First-principles data

[DFT (r2SCAN)] Gd2AlGe2 in C2/c, (20-1) surface, ending in Gd over Ge: direction-averaged surface stress (tensile positive) = 0.8 N/m
[DFT (r2SCAN)] Y5In3 in P6_3/mcm, no. 193, (0001) slab, half a plane of Y termination above Y3In3: direction-averaged surface stress (tensile positive) = 0.2 N/m
[DFT (r2SCAN)] purple gold (AuAl2), (111) slab, Al termination above Au: direction-averaged surface stress (tensile positive) = 0.5 N/m
[DFT (r2SCAN)] ScIr2Ga in P4/mmm, no. 123, (001) slab, half a plane of ScGa termination above 2 Ir: direction-averaged surface stress (tensile positive) = 3.6 N/m
[DFT (r2SCAN)] infinite-layer CaCuO2, (112) slab, half a plane of O termination above CaCu: direction-averaged surface stress (tensile positive) = -0.3 N/m
[DFT (r2SCAN)] Ca3Zn2Sn4 in C2/m, no. 12, (001) slab, ZnSn termination above Ca: direction-averaged surface stress (tensile positive) = 1.2 N/m
[DFT (r2SCAN)] TlEuMo2O8 in P4/nnc, no. 126, (101) slab, half a plane of Tl termination above O: direction-averaged surface stress (tensile positive) = 0.9 N/m
[DFT (r2SCAN)] Sr3Al2Si2 in Immm, no. 71, (013) slab, Sr termination above Al: direction-averaged surface stress (tensile positive) = 0.3 N/m
[DFT (r2SCAN)] Pt5SnSi in P4/mmm, (100) surface, ending in half a plane of Pt2Sn over Pt3Si: direction-averaged surface stress (tensile positive) = 1.5 N/m
[r2SCAN+rVV10] BaY2S4 in Pnma, no. 62, (100) slab, Ba termination above S: direction-averaged surface stress (tensile positive) = -0.1 N/m
[DFT (r2SCAN)] YRuSi in Pnma, no. 62, (101) slab, Y termination above YSi: direction-averaged surface stress (tensile positive) = 2.0 N/m
[DFT (r2SCAN)] PtHg2 in P4/mmm, no. 123, (111) slab, PtHg2 termination above PtHg2: direction-averaged surface stress (tensile positive) = 1.6 N/m
[DFT (r2SCAN)] LaPdAl4 in Cmcm, no. 63, (001) slab, half a plane of Al termination above Al and LaPdAl: direction-averaged surface stress (tensile positive) = 0.8 N/m
[DFT (r2SCAN)] gamma-Au5Zn8 in I-43m, no. 217, (110) slab, AuZn termination above Au2Zn2: direction-averaged surface stress (tensile positive) = 1.7 N/m
[r2SCAN+rVV10] RbTbSe2 in R-3m, no. 166, (10-11) slab, half a plane of Rb termination above Se (remark: 4f levels left out): direction-averaged surface stress (tensile positive) = 0.4 N/m
[DFT (r2SCAN)] Li2Sn5 in P4/mbm, (100) surface, ending in half a plane of Sn over Sn and Li: direction-averaged surface stress (tensile positive) = 0.8 N/m
[DFT (r2SCAN)] Ta2Ge in I4/mcm, no. 140, (112) slab, Ta termination above Ta2Ge2: direction-averaged surface stress (tensile positive) = 1.0 N/m
[DFT (r2SCAN)] Heusler Ni2ZrGa, (111) slab, half a plane of Ga termination above Ni: direction-averaged surface stress (tensile positive) = 1.4 N/m
[DFT (r2SCAN)] NaCuZr2F11 in P-1, no. 2, (001) slab, half a plane of Na termination above F: direction-averaged surface stress (tensile positive) = 0.3 N/m
[DFT (r2SCAN)] Y3ZrN4 in Cmmm, no. 65, (110) slab, half a plane of Y termination above 2 N: direction-averaged surface stress (tensile positive) = 0.2 N/m
[r2SCAN+U] Y2Co(SO4)2(TeO3)2 in P-1, (010) surface, ending in O over O and OTe: direction-averaged surface stress (tensile positive) = 0.3 N/m
[DFT (r2SCAN)] face-centered cubic Co, (111) slab, Co termination above Co: direction-averaged surface stress (tensile positive) = 2.8 N/m
[DFT (r2SCAN)] Er5Au2Bi in I4/mcm, no. 140, (001) slab, half a plane of Bi termination above 2 Er: direction-averaged surface stress (tensile positive) = 0.3 N/m
[DFT (r2SCAN)] gamma2-Mn5Al8 in R3m, no. 160, (11-20) slab, 2 Al termination above Mn2Al2: direction-averaged surface stress (tensile positive) = 0.8 N/m
[DFT (r2SCAN)] Ba2Ir2Ga2B in C2/m, no. 12, (20-1) slab, Ga termination above Ir: direction-averaged surface stress (tensile positive) = 0.5 N/m
[DFT (r2SCAN)] Li2TaO3 in Immm, no. 71, (101) slab, half a plane of TaO termination above LiO: direction-averaged surface stress (tensile positive) = 0.6 N/m
[DFT (r2SCAN)] Cu2MgSiSe4 in I-42m, no. 121, (001) slab, half a plane of Cu termination above 2 Se: direction-averaged surface stress (tensile positive) = 0.0 N/m
[r2SCAN+rVV10] La5ZnTe4 in I4/m, no. 87, (100) slab, half a plane of LaZn termination above LaTe: direction-averaged surface stress (tensile positive) = 0.7 N/m
[DFT (r2SCAN)] Zr4Co2In4Sn in P2/m, (10-1) surface, ending in In over In: direction-averaged surface stress (tensile positive) = 1.4 N/m
[DFT (r2SCAN)] Zn3MoN4 in Pmn2_1, no. 31, (110) slab, Zn termination above N and Zn: direction-averaged surface stress (tensile positive) = -1.3 N/m
[DFT (r2SCAN)] CuSeO3 in P-1, no. 2, (001) slab, half a plane of Cu termination above SeO: direction-averaged surface stress (tensile positive) = 0.0 N/m
[r2SCAN+U] MnSe2O5 in C2/c, (11-1) surface, ending in O over Se: direction-averaged surface stress (tensile positive) = 0.4 N/m